{"compound": "LaInS2", "space_group": "P63/mmc", "method": "r2SCAN", "conventional cell volume (8 atoms) [Å³]": 232.7}
{"compound": "Co3Ni4Pt", "space_group": "P2/m", "method": "PBEsol", "unit cell volume [Å³]": 88.50, "number of formula units Z": 1}
{"compound": "FeB-type lanthanum monosilicide", "method": "PET-OMAD-S (machine-learned potential)", "unit cell volume (8 atoms) [Å³]": 198.3, "volume per atom [Å³]": 24.78}
{"compound": "ClCsI", "space_group": "#139", "method": "r2SCAN+rVV10", "volume of the conventional unit cell [Å³]": 645.8, "number of atoms in the cell": 12}
{"compound": "La2MgO6Ti", "space_group": "#148", "method": "PBE", "cell volume (hexagonal axes) [Å³]": 372.3, "number of atoms in the cell": 30}
{"compound": "B6O", "space_group": "R-3m", "method": "r2SCAN+rVV10", "unit cell volume (hexagonal axes) [Å³]": 306.6, "number of atoms in the cell": 42}
{"compound": "BTi3", "space_group": "#63", "method": "r2SCAN", "unit cell volume [Å³]": 226.4, "number of atoms in the cell": 16}
{"compound": "Ga5In3Se5Te3", "space_group": "#156", "method": "r2SCAN+D3(BJ)", "unit cell volume [Å³]": 454.2, "number of formula units Z": 1}
{"compound": "IrMoNb2O8", "space_group": "#44", "method": "r2SCAN", "cell volume (24 atoms) [Å³]": 274.3}
{"compound": "AsSeU", "space_group": "#139", "method": "LDA", "volume of the unit cell (Z = 4) [Å³]": 243.9}
{"compound": "AuBaCaP", "space_group": "#216", "method": "SCAN", "unit cell volume (Z = 4) [Å³]": 430.7}
{"compound": "cubic inverse perovskite OSiSr3", "method": "r2SCAN", "volume of the unit cell (Z = 1) [Å³]": 128.2}
{"compound": "Ga2Sn2Ti", "space_group": "#129", "method": "r2SCAN", "cell volume (Z = 4) [Å³]": 412.6, "volume per atom [Å³]": 20.63}
{"compound": "AgAu6", "space_group": "#123", "method": "HISS+SOC", "cell volume (Z = 1) [Å³]": 130.9}
{"compound": "chalcopyrite copper gallium sulfide", "method": "HSE06", "unit cell volume (Z = 4) [Å³]": 302.5, "volume per atom [Å³]": 18.91}
{"compound": "AuI3Rb", "space_group": "#12", "method": "r2SCAN", "cell volume V (20 atoms) [Å³]": 843.7, "volume per atom [Å³]": 42.19}